Simulation summary

Within GAM, Ba₂YSbO₆ (R3̄) is found to have a unit cell volume (hexagonal axes, Z = 3) of 462.8 Å³ and a volume per atom of 15.43 Å³.
LiHC2O4·H2O (P1) was studied in r2SCAN+rVV10, where its cell volume V equals 96.80 Å³ and its number of atoms in the cell equals 11.
In₂GaSb₃ (P3m1) was studied in PBE, where its unit-cell volume equals 206.2 Å³ and its number of formula units Z equals 1.
InAsTe₃ (P2₁/m) was studied in r2SCANh, where its volume of the conventional unit cell equals 310.9 Å³ and its number of atoms in the cell equals 10.
MgVAs₂ (P6₃/mmc) was studied in PET-OMat-S (machine-learned potential), where its cell volume V equals 144.1 Å³, its number of atoms in the cell equals 8 and its volume per atom equals 18.01 Å³.
Ba2MnPd3Sb4 (P-4m2) was studied in r2SCAN+rVV10, where its volume of the conventional unit cell equals 245.2 Å³ and its number of formula units Z equals 1.
Ba₃HfSe₅ (C2/c) was studied in r2SCAN, where its cell volume V (72 atoms) equals 2288 Å³.
Within r2SCAN+U, VSi₂O₆ (C2/c) is found to have a unit cell volume (36 atoms) of 409.0 Å³ and a volume per atom of 11.36 Å³.
Within HSE06, Ca₂CuSi (Fm3̄m) is found to have a cell volume of 364.0 Å³, a number of atoms in the cell of 16 and a volume per atom of 22.75 Å³.
Within PBE, 1T-TiTe₂ (P3̄m1) is found to have a cell volume V (Z = 1) of 88.74 Å³.
Cs₂PbF₆ (P3̄m1) was studied in PBE, where its unit-cell volume (9 atoms) equals 194.3 Å³.
stannite Cu2CdSiTe4 (I-42m) was studied in r2SCAN, where its conventional cell volume (Z = 2) equals 446.7 Å³.
InAl₃N₄ (Cm) was studied in r2SCAN, where its conventional cell volume equals 185.9 Å³ and its number of formula units Z equals 2.
RbPaSe₂S (P4/mmm) was studied in r2SCAN+rVV10, where its unit cell volume equals 156.8 Å³, its number of atoms in the cell equals 5 and its volume per atom equals 31.36 Å³.
Within PET-OMat-S (machine-learned potential), Li₄GaH₄ (I4/m) is found to have a unit-cell volume of 176.6 Å³ and a number of formula units Z of 2.
diamond cubic Sn was studied in LDA, where its volume of the unit cell equals 274.5 Å³ and its number of atoms in the cell equals 8.
Within PBE, ScZr₃Cd₄ (I4/mmm) is found to have a volume of the unit cell of 699.8 Å³, a number of formula units Z of 4 and a volume per atom of 21.87 Å³.
Zr₅CAs₃ (P6₃/mcm) was studied in r2SCAN, where its unit-cell volume (Z = 2) equals 313.6 Å³ and its volume per atom equals 17.42 Å³.
Within r2SCAN+rVV10, UTaC₂ (I4₁/amd) is found to have a unit-cell volume (Z = 4) of 206.7 Å³ and a volume per atom of 12.92 Å³.
H6O2ICl (R3m) was studied in PET-MAD-S 1.6+D3(BJ) (machine-learned potential), where its unit cell volume (hexagonal axes, 30 atoms) equals 407.2 Å³ and its volume per atom equals 13.57 Å³.
AuSbS3 (Cmc21) was studied in rVV10, where its unit cell volume (20 atoms) equals 501.0 Å³ and its volume per atom equals 25.05 Å³.
WS₃ (P4/nmm) was studied in HSE06, where its volume of the unit cell equals 256.0 Å³ and its number of formula units Z equals 2.
Within r2SCAN+rVV10, PbSnSe₃ (Pnma) is found to have a volume of the conventional unit cell (20 atoms) of 527.6 Å³.
YPt₂ZnGa (I4̄m2) was studied in r2SCAN, where its volume of the unit cell equals 182.7 Å³ and its number of formula units Z equals 2.
CaCrP₂O₇ (P1̄) was studied in r2SCAN+U, where its unit cell volume (Z = 2) equals 262.0 Å³.
Ge₉C (I4̄) was studied in OFR2, where its unit cell volume (Z = 2) equals 399.2 Å³ and its volume per atom equals 19.96 Å³.
Sc₃Ir₂Si₄ (C2/m) was studied in r2SCAN, where its unit cell volume equals 296.8 Å³ and its number of atoms in the cell equals 18.
Sr₈Sb₁₀O₂₇ (R3̄) was studied in r2SCAN, where its cell volume V (hexagonal axes, 135 atoms) equals 1971 Å³.
Within r2SCAN, Nb₄VTe₄ (I4/m) is found to have a volume of the unit cell of 416.9 Å³ and a number of atoms in the cell of 18.
Within MEAM (force field), Co₅Pd₃ (C2/m) is found to have a unit cell volume of 203.8 Å³ and a number of formula units Z of 2.
Within PET-OMat-S (machine-learned potential), β-HgS (F4̄3m) is found to have a unit cell volume (8 atoms) of 215.8 Å³ and a volume per atom of 26.98 Å³.
K3PtF (Pm-3m) was studied in r2SCAN, where its cell volume (5 atoms) equals 130.6 Å³.